First-principles data

At the DFT-HSE06 level, Fe1 Sn1 in #65 shows a net magnetic moment μ of 1.28 μB/atom.

According to DFT-r2SCAN, CuAu-ordered CuInS2 in P-4m2 has an RMS displacement per Cartesian direction of S atoms at 0 K of 5.1 pm, an RMS displacement per Cartesian direction of S atoms at room temperature of 9.9 pm, an RMS displacement per Cartesian direction of Cu atoms at 0 K of 5.6 pm, an RMS displacement per Cartesian direction of Cu atoms at room temperature of 13.5 pm, an RMS displacement per Cartesian direction of In atoms at 0 K of 4.1 pm and an RMS displacement per Cartesian direction of In atoms at room temperature of 10.2 pm.

According to DFT-r2SCAN, La5ScIn6 in Immm has a bulk elastic modulus of 53 GPa.

According to r2SCAN+U, Fe1 K3 O3 in #12 has an energy above the convex hull of 10 meV atom⁻¹ and a calculated density of 2.94 g cm⁻³.

At the DFT-r2SCAN level, Ba4 Cl4 I1 Sb1 in #8 (ε_[010] = +1%, uniaxial) shows an a-axis length of 19.09 Å, a b-axis length of 4.981 Å, a c lattice constant of 8.236 Å, a calculated density of 3.987 g cm⁻³, an avg. NN distance r_NN of 3.204 Å and a shortest Ba nearest-neighbour distance of 3.055 Å.

At the SOGGA level, Ga1 Mg7 in #225 shows an E_form of -0.02 eV atom⁻¹.

At the r2SCAN + SOC level, YGaIrO6 in P-31c shows a MAE per unit volume of 8.22 MJ/m³ and a magnetic anisotropy energy (MAE) of 5.6 meV per magnetic atom.

At the r2SCAN+DMFT at 600 K with no U on the anions, paramagnetic level, N1 O3 Ti4 in #221 shows a lowest plasmon energy ħω_p from DMFT (highest-conductivity or averaged polarization) of 3.89 eV.

At the DFT-r2SCAN level, V2O5 in C2/m shows an electron effective mass m* (in-plane) of 2.0 m_e, a density of states effective mass for electrons of 3.4 m_e, a N_c at room temperature of 1.6e+20 per cm³, an energy separation to the next conduction band of 1.38 eV, a m_h* of 2.8 m_e and an in-plane hole effective mass m*_h,∥ of 10 m_e.

At the r2SCAN shifted to the HSE06 gap level, O3 Ra1 Ti1 in #221 shows a photon energy at which the direct absorption coefficient reaches 10 μm⁻¹ of 3.54 eV, a direct optical absorption coefficient α at λ = 589 nm of 0.00 per μm and a limiting efficiency of a 0.5-micrometre-thick solar cell based on the direct absorption spectrum of 4.0 %.

According to r2SCAN+rVV10 shifted to the HSE06 gap, Cs1 O3 Sb1 in #148 has a photon energy at which the direct absorption coefficient reaches 1 μm⁻¹ of 4.88 eV, a calculated absorption threshold measured from the band-gap energy of 0.49 eV, a photon energy at which the direct absorption coefficient reaches 10 μm⁻¹ of 5.33 eV, a direct optical absorption coefficient α at λ = 589 nm of 0.00 per μm and a limiting efficiency of a 0.5-micrometre-thick solar cell based on the direct absorption spectrum of 0.0 %.

At the r2SCAN+rVV10 level, Ag1 Cl6 K1 Zn2 in #15 shows an electric field gradient (EFG) V_zz at potassium nuclei of 1.30 ×10²¹ V/m², a quadrupole asymmetry parameter for potassium of 0.39, an absolute value of the nuclear quadrupole coupling constant of potassium of 1.89 MHz, a highest K NQR frequency of 0.969 MHz, an electric field gradient (EFG) V_zz at silver nuclei of -10.8 ×10²¹ V/m² and a quadrupole asymmetry parameter for silver of 0.03.

According to PBEsol+DMFT at 600 K with a fixed double counting, paramagnetic, In1 Ni3 Sn2 in #191 has a calculated paramagnetic-phase band gap from dynamical mean-field theory of 0.0 eV, a DMFT mass enhancement of 1.25, a DMFT-calculated electronic heat capacity coefficient per f.u. of 5.3 mJ/(mol K²), a maximum DMFT instantaneous local moment √⟨m_z²⟩ of 0.96 μB and a maximum persistent local magnetic moment along one axis in the paramagnetic state (DMFT) of 0.05 μB.

At the DFT-r2SCAN level, Al8 Co1 Fe2 Mn1 in #123 ((1,1) superlattice) (remark: doubtful) shows a bulk elastic modulus of 90 GPa.

At the r2SCAN+rVV10 level, In6 Ir1 Li9 Mg1 Pd7 (111) in #3 shows a surface formation energy of 1.10 J/m².

According to DFT-r2SCAN, Ni2 Si1 Y5 in #140 has an electric field gradient (EFG) V_zz at nickel nuclei of -4.12 ×10²¹ V/m², a quadrupole asymmetry parameter for nickel of 0.55, an absolute value of the nuclear quadrupole coupling constant of nickel of 16.1 MHz, a highest Ni NQR frequency of 8.47 MHz, an electric field gradient (EFG) V_zz at silicon nuclei of -0.47 ×10²¹ V/m² and a quadrupole asymmetry parameter for silicon of 0.00.

At the SevenNet-l3i5+D3(BJ) (machine-learned potential) level, stannite Cu2CdSiTe4 in #121 (under biaxial strain of +2% in the (110) plane) shows a frequency of the lowest Γ-point optical mode (negative values denote imaginary frequencies) of 41.23 cm-1.

At the DFT-r2SCAN level, Li4Al3Ge3O12Br sodalite shows a pressure coefficient of the band gap dE_g/dP of 85.0 meV/GPa, a calculated slope of E_g versus the natural logarithm of volume of -4.73 eV, a calculated V(∂E_g^dir/∂V) of -4.81 eV and a hydrostatic bulk modulus of 55.7 GPa.

According to r2SCAN+rVV10, C5H7BrO2 in #19 has an effective mass of electrons of 8.60 m_e.

At the DFT-r2SCAN level, Ag1 F5 In1 Li1 in #15 shows an energy separation between the two highest valence bands of 0.00 eV.

At the DFT-r2SCAN level, O6 Rh2 Te1 in #136 shows an energy above the convex hull of 4 meV atom⁻¹, an energy of cohesion of 4.34 eV atom⁻¹, a calculated density of 7.27 g cm⁻³ and a ΔH_f (incl. SOC) of -0.982 eV atom⁻¹.

According to DFT-r2SCAN, the (Bi_Si–Au_Si) defect complex in Si-I has a binding energy of the complex (energy cost of separating the pair) for (Au_Si–Bi_Si)[1+] from Au_Si[0] + Bi_Si[1+] of 0.26 eV and a binding energy of the complex (energy cost of separating the pair) for (Au_Si–Bi_Si)[0] from Au_Si[1-] + Bi_Si[1+] of 0.68 eV.

At the DFT-HSE06 level, B4 C4 Li2 Mg1 in #11 shows a calculated band gap of 1.37 eV.

According to r2SCAN+D3(BJ)-ATM, F6 K1 Rh1 Sr1 in #149 (under biaxial strain of +1.5% in the (11-20) plane) has an energy difference ΔE with respect to the unstrained lattice of 1.273 meV atom⁻¹ and a mean in-plane normal stress in the tension-positive convention of 0.823 GPa.